DFT results

SiTaZr (space group No. 129) / DFT (PBEsol) / unit cell volume: 106.5 Å³ / number of formula units Z: 2 / volume per atom: 17.75 Å³
O11SrTa2V2 (space group No. 9) / r2SCAN+U / unit cell volume: 944.6 Å³ / number of formula units Z: 4 / volume per atom: 14.76 Å³